First-principles data

## V2MgI6 (C2/m, No. 12)
r²SCAN+U+rVV10 results
net moment: 0.00 μB per formula unit

## MnTiPb2O6 (P4/mmm, No. 123)
RPBE results
remark: another spin order may be lower
net moment: 3.02 μB per formula unit

## Ni7Rh (Fm-3m, No. 225)
rSCAN results
net moment: 6.00 μB per formula unit

## Cd4KP3 (P4/mmm, No. 123)
r²SCAN results
net moment: 0.00 μB per formula unit

## FePO4 (I-4, No. 82)
r²SCAN results
net moment: 0.00 μB per formula unit

## Ni2TiSi2 (P4/mbm, No. 127)
LDA results
net moment: 0.00 μB per formula unit

## In3AsSe (R3m)
r²SCAN results
net moment: 0.00 μB per formula unit

## Pd5BaAs2 (Immm, No. 71)
r²SCAN results
net moment: 0.00 μB per formula unit

## MnCu3Fe6Al6 (C2)
GGA-PBEsol results
remark: another spin order may be lower
net moment: 3.12 μB per formula unit

## ICl (Cmcm)
r²SCAN+rVV10 results
net moment: 0.00 μB per formula unit

## In16MnGeAs6Se36 (P1, No. 1)
r²SCAN+rVV10 results
remark: the magnetic order is undecided
net moment: 5.00 μB per formula unit

## Co6Ti2B (Fm-3m, No. 225)
WC results
net moment: 0.91 μB per formula unit

## Rh4LaBa (F-43m, No. 216)
r²SCAN results
net moment: 0.00 μB per formula unit

## OsAc2O6 (P21/c, No. 14)
r²SCAN results
net moment: 0.00 μB per formula unit

## Nb2TiMgS6 (Cm, No. 8)
r²SCAN results
net moment: 0.00 μB per formula unit

## MnFePtCo5 (Pmmm)
GGA-PBEsol results
remark: another spin order may be lower
net moment: 13.95 μB per formula unit

## Hf2GeN4 (Fddd, No. 70)
r²SCAN results
net moment: 0.00 μB per formula unit

## Sr2Pb (P-62m)
r²SCAN results
net moment: 0.00 μB per formula unit

## Ga2ZnSiSb4 (I-42m, No. 121)
HSE06+D3 results
net moment: 0.00 μB per formula unit

## MnSb4 (P-1)
GGA-PBEsol results
remark: another spin order may be lower
net moment: 2.16 μB per formula unit

## Np3TlCs3Se8 (R-3m, No. 166)
r²SCAN+rVV10 results
net moment: 0.00 μB per formula unit

## MgCd4Te5 (I-4)
r²SCAN+rVV10 results
net moment: 0.00 μB per formula unit

## Ag16SnGe7O24 (P1)
HSE results
net moment: 0.00 μB per formula unit

## In3YO6 (Ia-3, No. 206)
r²SCAN results
net moment: 0.00 μB per formula unit